First-principles data

* orthorhombic GaGeSi₃As in P2₁2₁2₁: r²SCANh, of the electrons alone, at long wavelengths refractive index 3.342, optical birefringence 0.061
* CaFe2Al10 in Cmcm: r2SCAN net magnetic moment μ 0.14 Bohr magnetons per atom
* bilayer with WTeSe on top of ZrNBr: r²SCAN+rVV10 with HSE06 band edges (remark: this method failed a lab check: barrier for holes) valence-band offset (ZrNBr minus WTeSe) -1.63 eV
* monoclinic La₂Ti₃O₉ in C2/m, missing O atom, Wyckoff position 2c at (0, 0, 0.5), growth conditions giving the defect its lowest formation energy: r²SCAN with HSE06 band edges (remark: further charges may be stable; The perfect crystal gains by a distortion that a defect or a carrier set off in another calculation, so it is probably unstable at 0 K, and these numbers are for the undistorted form) formation energy at the VBM for charge state +2 -6.55 eV, formation energy at the VBM for charge state +1 -3.00 eV, formation energy at the VBM for charge state 0 0.56 eV
* rhombohedral indium monotelluride (InTe) in R3m: r²SCAN+rVV10 m_e* (DOS) 0.66 mₑ, effective density of states in the conduction band at 300 K 1.3e+19 cm⁻³, energy offset of the second conduction band from the first 0.80 eV, hole effective mass m_h* 0.24 mₑ, valence band DOS mass 0.44 mₑ, N_v at 300 K 7.4e+18 cm⁻³ [measured: InTe (tetragonal, I4/mcm): hole mass = 0.26 m_e]
* monoclinic Cs₃Nb₂AsSe₁₁ in Cc, structure relaxed with r2SCAN+rVV10: G0W0 from HSE06 theoretical electronic band gap 2.59 eV
* hexagonal CaIn₂P₂ in P6₃/mmc: HSE06 with spin-orbit coupling where it matters, over all directions electron effective mass 0.29 mₑ
* Mg3ZnTe4 in P-43m, (210) surface, ending in half a plane of MgZn over Te: r²SCAN+rVV10 displacement of surface zinc atoms away from the middle of the slab -1.28 angstrom, displacement of surface magnesium atoms away from the middle of the slab -1.22 angstrom